DFT results

r2SCAN gives rhombohedral AlCu (space group R-3m) a conventional cell volume (hexagonal axes) of 79.87 Å³, a number of atoms in the cell of 6 and a volume per atom of 13.31 Å³.
HSE06 gives tetragonal TiWCo4Ag2 (space group P-4m2) a conventional cell volume of 102.6 Å³ and a number of formula units Z of 1.
LDA gives trigonal Sn5SiC6 (space group P31m) a conventional cell volume (12 atoms) of 177.2 Å³.
rVV10 gives orthorhombic Se (space group Cmcm) a conventional cell volume (8 atoms) of 239.2 Å³.
PBE gives TiTaRu2 (space group P2/m) a conventional cell volume (4 atoms) of 63.28 Å³.
r2SCAN predicts that tetragonal Ba2MgPd4Sn3 (space group P-4m2) has a conventional cell volume (10 atoms) of 242.8 Å³ and a volume per atom of 24.28 Å³.
rev-vdW-DF2 predicts that tetragonal ordered CsGe0.5Sn0.5BrCl2 (space group I4/mmm) has a conventional cell volume (20 atoms) of 682.7 Å³.
r2SCAN predicts that orthorhombic Sr2Pd3Sn5 (space group Ibam) has a conventional cell volume (40 atoms) of 967.6 Å³.